Task: estimate the MACE-MPA-0 (machine-learned potential) result for C1 Si5 [C2/m] (remark: doubtful: it relaxed to a cell whose proportions differ from the given one's by over 8%).
Answer: lowest q = 0 optical phonon frequency ν_opt (minus sign if imaginary) 124.2 cm-1

Task: estimate the PET-OMAD-S (machine-learned potential) result for Ag2 S3 Se1 Si1 Sr1 [P1].
Answer: lowest q = 0 optical phonon frequency ν_opt (minus sign if imaginary) 49.83 cm-1

Task: estimate the DFT-PBEsol result for Al3BP3Sb [P3m1].
Answer: lowest q = 0 optical phonon frequency ν_opt (minus sign if imaginary) 43.05 cm-1

Q: What does PET-OMat-S (machine-learned potential) give for S8 Tl2 Zn5 [I-4m2]?
A: The lowest q = 0 optical phonon frequency ν_opt (minus sign if imaginary) is 38.94 cm-1, the mean κ_lat (T = 300 K) is 4.650 W m⁻¹ K⁻¹, the κL (⊥ c, 300 K) is 4.354 W m⁻¹ K⁻¹, the c-axis phonon thermal conductivity κph at T = 300 K is 5.241 W m⁻¹ K⁻¹ and the mean phonon thermal conductivity κph at 300 K, excluding phonon-isotope scattering is 4.712 W m⁻¹ K⁻¹.

Task: estimate the MACE-MPA-0 (machine-learned potential) result for Ga1 Ge2 Sb1 [I-42d] (under an applied pressure of 1.5 GPa).
Answer: lowest q = 0 optical phonon frequency ν_opt (minus sign if imaginary) 41.56 cm-1